We ran PBEsol on Ba13Nb6Mo10O48 in C2 and found that its cell volume is 2045 Å³ and its number of formula units Z is 2.

We ran PBEsol on Cs4Rb4TeSe3 in I4mm and found that its cell volume is 1119 Å³ and its number of formula units Z is 2.

We ran r²SCANh on Pb8CrZr7O24 in Pm-3m and found that its cell volume (Z = 1) is 557.2 Å³.

When Mo3WO12 in Cm is calculated with HSE06, the cell volume is 447.7 Å³ and the number of formula units Z is 2.

We ran r²SCAN+rVV10 on NaGe2Br5 in C2 and found that its cell volume is 479.0 Å³ and its number of atoms in the cell is 16.

We ran HSEsol on cadmium carbodiimide in R-3m and found that its cell volume (hexagonal axes, 12 atoms) is 154.6 Å³.

We ran r2SCAN on YThMn4Ge4 in P4/mmm and found that its cell volume is 184.7 Å³ and its number of formula units Z is 1.

We ran PBE+rVV10L on Pb2TiRuO6 in I4/m and found that its cell volume (Z = 2) is 245.4 Å³ and its volume per atom is 12.27 Å³.

When Pb2Pd3Ge in R-3m is calculated with PBE, the cell volume (hexagonal axes) is 354.0 Å³, the number of formula units Z is 3 and the volume per atom is 19.66 Å³.

When Sn3PbGe8 in Cm is calculated with PBEsol, the cell volume (24 atoms) is 647.1 Å³.

We ran r2SCAN on Cs7Au4F in C2/m and found that its cell volume (24 atoms) is 1114 Å³.

We ran LDA on Sc2RhNi in P4/mmm and found that its cell volume is 60.97 Å³ and its number of formula units Z is 1.